Ti2FeCo9 (space group P4/mmm) by PBEsol+DMFT → Sommerfeld coefficient γ 76.27 mJ/(mol K²)
InSrY (space group I4/mmm, No. 139) by r²SCAN → ΔE_hull 63 meV per atom, cohesive energy of the solid 3.19 eV atom⁻¹, density of states at the Fermi level 0.24 per eV per atom, bare linear specific-heat coefficient γb 1.68 mJ/(mol K²), crystallographic density Dx 4.50 g cm⁻³
CuS (space group F-43m) by PBEsol+DMFT → Sommerfeld coefficient γ 3.446 mJ/(mol K²)
In2Ga3As3S3 (space group Pmm2) by r2SCAN+rVV10 → heat capacity Cv at 50 K 81 J/(mol K), heat capacity Cv at 100 K 158 J/(mol K), heat capacity Cv at 200 K 230 J/(mol K), heat capacity Cv at 298 K 252 J/(mol K), heat capacity Cv at 600 K 268 J/(mol K), heat capacity Cv at 1000 K 273 J/(mol K)
Nb5Ta2V5 (space group P2/m, No. 10) by PBEsol+DMFT → Sommerfeld coefficient γ 62.86 mJ/(mol K²)
Al2Mg3N4 (space group C2/c, No. 15) by r²SCAN → heat capacity Cv at 50 K 9.0 J/(mol K), heat capacity Cv at 100 K 42.3 J/(mol K), heat capacity Cv at 200 K 111.6 J/(mol K), heat capacity Cv at 298 K 154.8 J/(mol K), heat capacity Cv at 600 K 202.5 J/(mol K), heat capacity Cv at 1000 K 216.0 J/(mol K)
SSb3Zr5 (space group P63/mcm, No. 193) by r²SCAN → heat capacity Cv at 50 K 69.3 J/(mol K), heat capacity Cv at 100 K 148.5 J/(mol K), heat capacity Cv at 200 K 198.9 J/(mol K), heat capacity Cv at 298 K 212.4 J/(mol K), heat capacity Cv at 600 K 221.4 J/(mol K), heat capacity Cv at 1000 K 223.2 J/(mol K)
AlB2BiO6 (space group C2, No. 5) by r2SCAN, harmonic → upper-to-lower edge frequency ratio of the lowest phonon band gap (r2SCAN, 1 if no gap) 1.02, phonon zero-point energy computed with the r2SCAN functional 100.6 meV per atom, vibrational contribution to the entropy at 298 K using the r²SCAN functional 177 J/(mol K)
Ba5In4 (space group C2/m) by r²SCAN → ΔE_hull 32 meV per atom, cohesive energy of the solid 2.70 eV atom⁻¹, density of states at the Fermi level 0.73 per eV per atom, bare linear specific-heat coefficient γb 15.39 mJ/(mol K²), crystallographic density Dx 5.09 g cm⁻³
cobalt monoboride (CoB) (space group Pnma, No. 62), (010)-plane biaxial strain: +3%, cell clamped out of plane by PBEsol+DMFT → Sommerfeld coefficient γ 1.092 mJ/(mol K²); vs lab value: unstrained CoB (Pnma): Sommerfeld coefficient 0.66 mJ/(mol K²)
Er3F5O2 (space group Pnma, No. 62) by r²SCAN → heat capacity Cv at 50 K 38 J/(mol K), heat capacity Cv at 100 K 99 J/(mol K), heat capacity Cv at 200 K 175 J/(mol K), heat capacity Cv at 298 K 209 J/(mol K), heat capacity Cv at 600 K 238 J/(mol K), heat capacity Cv at 1000 K 245 J/(mol K)
Ba4P4Sn (space group P42/nmc, No. 137) by r2SCAN+rVV10 → phonon entropy at 50 K 60.3 J/(mol K), phonon entropy at 100 K 150.3 J/(mol K), phonon entropy at 200 K 278.1 J/(mol K), phonon entropy at 298 K 361.8 J/(mol K), phonon entropy at 600 K 514.8 J/(mol K), phonon entropy at 1000 K 628.2 J/(mol K)
CuS2 (space group Pa-3) by r²SCAN → ΔE_hull 10 meV per atom, cohesive energy of the solid 3.45 eV atom⁻¹, density of states at the Fermi level 0.48 per eV per atom, bare linear specific-heat coefficient γb 3.39 mJ/(mol K²), crystallographic density Dx 4.38 g cm⁻³; vs lab value: density 4.24 g/cm³ (pyrite type)
SrCd3O4 (space group P2/c) by harmonic phonons in HSE06 (as a correction to r2SCAN's) → HSE06 vibrational entropy S_vib at 298 K 224.8 J/(mol K), heat capacity at 298 K in the harmonic approximation (HSE06) 176.8 J/(mol K), ω_upper/ω_lower of the lowest phonon gap (HSE06, 1 if none) 1, ω_max(Γ) (HSE06, no LO-TO splitting) 471 cm⁻¹, frequency of the most unstable phonon mode in HSE06 (negative, or 0 if all modes are stable) 0 cm⁻¹, HSE06 frequency of the softest zone-centre optic mode (negative when imaginary) 89 cm⁻¹
CoGe3Ni4Y2 (space group P-4m2, No. 115) by PBEsol+DMFT → Sommerfeld coefficient γ 59.98 mJ/(mol K²)
BaGa2H2 (space group P-3m1, No. 164) by r²SCAN → ΔE_hull 0.0 meV per atom, cohesive energy of the solid 3.03 eV atom⁻¹, density of states at the Fermi level 0.04 per eV per atom, bare linear specific-heat coefficient γb 0.45 mJ/(mol K²), crystallographic density Dx 5.29 g cm⁻³